Computed values

C5 W1 Zr4 in R3̄m / DFT (r2SCAN) / avg. Bader charge (Zr): 2.00 e / avg. Bader charge (W): 1.66 e / avg. Bader charge (C): -1.93 e